Q: What does r²SCAN give for Bi2(SO4)3 in C2/c?
A: The electric field gradient (EFG) V_zz at bismuth nuclei is 4.83 ×10²¹ V/m², the EFG asymmetry parameter η at the Bi site is 0.78, the magnitude of the Bi quadrupole coupling constant is 49.2 MHz and the Bi NQR frequency ν_NQR (highest line) is 7.79 MHz.

Task: estimate the r²SCAN result for Y2ZrFe9 in R-3m.
Answer: electric field gradient (EFG) V_zz at yttrium nuclei -0.26 ×10²¹ V/m², EFG asymmetry parameter η at the Y site 0.00, electric field gradient (EFG) V_zz at zirconium nuclei 6.79 ×10²¹ V/m², EFG asymmetry parameter η at the Zr site 0.00, magnitude of the Zr quadrupole coupling constant 28.9 MHz and Zr NQR frequency ν_NQR (highest line) 8.67 MHz

Q: What does r²SCAN give for SrLa2ZrO6 in R3?
A: The electric field gradient (EFG) V_zz at strontium nuclei is 5.53 ×10²¹ V/m², the EFG asymmetry parameter η at the Sr site is 0.00, the magnitude of the Sr quadrupole coupling constant is 40.8 MHz, the Sr NQR frequency ν_NQR (highest line) is 6.80 MHz, the electric field gradient (EFG) V_zz at zirconium nuclei is 3.17 ×10²¹ V/m² and the EFG asymmetry parameter η at the Zr site is 0.00.

Task: estimate the r²SCAN result for Ca2Ni3Ga in P63/mmc.
Answer: electric field gradient (EFG) V_zz at calcium nuclei 0.22 ×10²¹ V/m², EFG asymmetry parameter η at the Ca site 0.00, magnitude of the Ca quadrupole coupling constant 0.215 MHz, Ca NQR frequency ν_NQR (highest line) 0.046 MHz, electric field gradient (EFG) V_zz at nickel nuclei -3.48 ×10²¹ V/m² and EFG asymmetry parameter η at the Ni site 0.37